{"compound": "tetragonal SrCd2Ge2", "space_group": "I4/mmm", "method": "DFT-LDA", "unit cell volume (10 atoms) [Å³]": 223.1, "volume per atom [Å³]": 22.31}
{"compound": "tetragonal RbIn4", "space_group": "I4/mmm", "method": "PET-MAD-S 1.6 (machine-learned potential)", "unit cell volume [Å³]": 309.1, "number of atoms in the cell": 10}
{"compound": "α-quartz GeO2", "method": "rigid-ion Morse (force field)", "unit cell volume [Å³]": 149.6, "number of formula units Z": 3, "volume per atom [Å³]": 16.62}
{"compound": "tetragonal ScCu2", "space_group": "I4/mmm", "method": "PBE+D3", "unit cell volume (Z = 2) [Å³]": 86.82, "volume per atom [Å³]": 14.47}
{"compound": "hexagonal GaAs", "space_group": "P6_3/mmc", "method": "GFN1-xTB (tight binding)", "unit cell volume [Å³]": 79.14, "number of formula units Z": 2}
{"compound": "tetragonal MnAg2AuS4", "space_group": "I-42m", "method": "r2SCAN meta-GGA", "unit cell volume (16 atoms) [Å³]": 345.2, "volume per atom [Å³]": 21.58}
{"compound": "trigonal HfSSe", "space_group": "P3m1", "method": "DFT-LDA", "unit cell volume [Å³]": 264.5, "number of formula units Z": 4}
{"compound": "tetragonal RbAuC2", "space_group": "P4_2/mmc", "method": "TPSS", "unit cell volume (8 atoms) [Å³]": 231.0, "volume per atom [Å³]": 28.87}